Task: estimate the r2SCAN result for TbMg₆Ru (#123).
Answer: unit cell volume 345.8 Å³, number of formula units Z 2 and volume per atom 21.61 Å³

Task: estimate the PBEsol result for Nb₃Ni₂Si (#227).
Answer: unit cell volume (96 atoms) 1362 Å³ and volume per atom 14.19 Å³

Task: estimate the r2SCAN result for Cd₂Hg₂ZnS₅ (#160).
Answer: cell volume (hexagonal axes, 30 atoms) 732.9 Å³

Q: What does r2SCAN give for NaCeClF₄ (#12)?
A: The cell volume (28 atoms) is 507.1 Å³.

Task: estimate the SevenNet-l3i5 (machine-learned potential) result for barium digermanide (BaGe₂) (#164).
Answer: conventional cell volume 86.73 Å³ and number of formula units Z 1

Q: What does LDA give for ScYAl₂O₆ (#164)?
A: The unit cell volume (10 atoms) is 106.8 Å³.

Q: What does r²SCAN+rVV10 give for Pb₃TiO₈ (#13)?
A: The unit cell volume (Z = 2) is 301.4 Å³.

Task: estimate the r²SCAN+D3(BJ) result for ReMoVSe₅Te (#8).
Answer: volume of the conventional unit cell 380.1 Å³ and number of atoms in the cell 18

Q: What does r2SCAN give for ordered Al₀.₅In₀.₅Te (#123)?
A: The volume of the unit cell is 110.8 Å³ and the number of atoms in the cell is 4.

Q: What does PET-OMat-S (machine-learned potential) give for Sr₄InGa₅Si₂ (#44)?
A: The unit cell volume is 630.3 Å³ and the number of formula units Z is 2.

Q: What does r2SCAN give for B1 cerium monosulfide?
A: The cell volume V is 183.8 Å³, the number of atoms in the cell is 8 and the volume per atom is 22.98 Å³.

Q: What does MACE-MPA-0 (a learned potential that was trained on PBE), at its own relaxed structure and not DFT's give for orthorhombic antimony(III) selenide?
A: The unit cell volume (Z = 4) is 620.0 Å³.